Calculated properties

| formula | symmetry | case | method | remark | result |
|---|---|---|---|---|---|
| NbHfSc2N4 | P2/m, monoclinic | - | DFT (r2SCAN) | - | DOS at E_F with SOC 0.32 per eV per atom; E_coh (SOC) 6.86 eV per atom |
| Pt4BaSi4 | I4/m, tetragonal | (1 1 0) surface, outermost layer half a layer of Ba, subsurface Pt | DFT (r2SCAN) | - | isotropic surface stress f (tensile positive) -0.1 N/m |
| C14 Os2Ce | P63/mmc, hexagonal | - | PBEsol + SOC | - | high-energy cut-off of the phonon spectrum 28 meV |
| IrRuY4 | C2/c, monoclinic | - | DFT (r2SCAN) | metallic, and in good metals electrons carry most of the heat | bulk/shear modulus ratio 2.80; longitudinal sound velocity v_L 3.71 km s⁻¹; shear sound velocity 1.82 km s⁻¹; Debye sound velocity v_D 2.05 km s⁻¹; characteristic Debye temperature Θ 208 K; lower limit of lattice thermal conductivity 0.48 W/(m K) |